Calculated properties

crystal & space group & method & result \\
\hline
Ca$_4$TcN$_5$ & I4 & r2SCAN meta-GGA & energy above the ground-state hull 1 meV/atom; atomization energy per atom 4.78 eV per atom; theoretical density 3.95 g/cc \\
Sr$_3$Br$_5$Cl & P2/m & r2SCAN+rVV10 & energy above the ground-state hull 72 meV/atom; atomization energy per atom 4.07 eV per atom; theoretical density 3.53 g/cc \\
Rb(UO$_2$)$_2$(C$_2$O$_4$)$_2$(OH)·2H$_2$O & P2$_1$/m & r2SCAN+U & energy above the ground-state hull 67 meV/atom; theoretical density 3.85 g/cc \\
Na$_2$Ag$_2$ThTe$_4$ & C2/m & r2SCAN+rVV10 & energy above the ground-state hull 8 meV/atom; atomization energy per atom 3.70 eV per atom; theoretical density 6.31 g/cc; DFT+SOC formation energy -0.916 eV per atom \\